Formula & Space group & Case & Method & Result \\
\hline
WSSe & #160 & 2D sheet, N = 2 layers & LDA & cleavage energy 0.24 J m-2 \\
PdGa2S4 & I4/m & - & r2SCAN & V/N 21.2 Å³/atom \\